Computed values

crystal	space group	functional	volume of the unit cell [Å³]	number of atoms in the cell
TaNbO5	Cm	MACE-MPA-0 (machine-learned potential)	268.5	14